Computed values

Task: estimate the r²SCAN result for intermetallic Sc₃AgAu₂ [#123].
Answer: Sc-3d N(E_F) per eV per Sc atom 0.80, Ag-4d N(E_F) per eV per Ag atom 0.060 and Au-5d N(E_F) per eV per Au atom 0.091